ScNiSr2PO3 (110) [P4/nmm, no. 129], terminated by a half-occupied layer of NiO2, with Sr2ScPO beneath by r2SCAN meta-GGA -> tensile surface stress τ averaged over in-plane directions -0.3 N/m
B20 CoSi [P213], (100) surface, ending in CoSi over CoSi by r2SCAN meta-GGA -> tensile surface stress τ averaged over in-plane directions 2.9 N/m